crystal & space group & case & experimental value & theory & result \\
\hline
ZnVSi2O6 & #15 & - & - & HSE06 hybrid DFT & largest absolute integrated magnetization in any V atomic sphere 2.27 μ_B \\
KAl(BH4)4 & #70 & - & - & r2SCAN meta-GGA & K/μ 2.27; P-wave velocity VP 4.08 km s⁻¹; transverse acoustic velocity 2.15 km s⁻¹; Debye velocity 2.40 km s⁻¹; ΘD 334 K; κ_min 1.0 W/(m K) \\
Zn2ZrO4 & Pca21 & - & - & r2SCAN meta-GGA & ρ 5.91 g/cm3; energy above the convex hull of competing phases 34 meV atom⁻¹; crystal binding energy relative to isolated atoms 5.36 eV per atom \\
Y6Ga2Al & Immm & - & - & r2SCAN meta-GGA & enthalpy of formation -0.48 eV per atom \\
AgCd2AlTe4 & I-42m & at 1.5 GPa & - & DFT-LDA & calculated lowest direct bandgap 0.956 eV \\
Cu2ZnGeTe3S & #8 & - & - & HSE06 hybrid DFT & calculated direct band gap 0.72 eV; ρ 5.62 g/cm3; energy above the convex hull of competing phases 43 meV atom⁻¹ \\
P41212 SiO2(001) on F-43m LiZnN(110), fit 3 & - & - & - & r²SCAN+rVV10 with HSE06 band edges & barrier height for holes going from the film to the substrate -3.21 eV; barrier height for electrons going from the substrate to the film 2.45 eV \\
KCr(C2O4)2·2H2O & #12 & - & - & r²SCAN+U & G 12.1 GPa; elastic modulus 30.6 GPa; Poisson's ratio σ 0.27; ρ 2.15 g/cm3; bulk modulus 19.1 GPa; universal anisotropy index A^U 1.9 \\
La6MgSn2S14 (lanthanum magnesium tin sulfide) & #143 & - & - & r2SCAN meta-GGA & K/μ 2.06; P-wave velocity VP 4.63 km s⁻¹; transverse acoustic velocity 2.52 km s⁻¹; Debye velocity 2.81 km s⁻¹; ΘD 288 K; κ_min 0.64 W/(m K) \\
AlMoO3 & P63/mmc & - & - & r²SCAN+U & ρ 5.37 g/cm3; energy above the convex hull of competing phases 15 meV atom⁻¹ \\
Tl4UPu3Te8 & R-3m & - & - & r²SCAN+rVV10 & enthalpy of formation -1.00 eV per atom \\
CaCuF4 & I4/mcm & - & - & r2SCAN meta-GGA & single-crystal elastic constant C11 129 GPa; single-crystal elastic constant C12 59.7 GPa; single-crystal elastic constant C13 61.5 GPa; single-crystal elastic constant C33 173 GPa; single-crystal elastic constant C44 33.7 GPa; single-crystal elastic constant C66 44.8 GPa \\
Ag3F8 (silver fluoride) & #14 & - & - & r2SCAN meta-GGA & mass of F2 liberated in step 1 per unit mass of starting material 2.2 % \\
RbCaMnCl6 (rubidium calcium manganese chloride) & #5 & - & - & r²SCAN+U+rVV10 & effective density of states at the valence band edge at 300 K 9.5e+20 per cm³; spacing between the uppermost valence band and the next one of like spin 0.54 eV; ΔE to VB top of opposite spin 0.62 eV \\
tetragonal Zn3P2 & - & - & band gap 1.5 eV (300 K, direct) & HSE06 hybrid DFT & calculated lowest direct bandgap 1.156 eV \\
columbite NiNb2O6 & - & - & - & PBEsol+U & electronic part of the relative permittivity (εel) 5.73; ionic dielectric constant 18.2; RI 2.39; birefringence 0.132; reflectance R (hν < Eg) 0.169; αe 14.6 Å³ per formula unit \\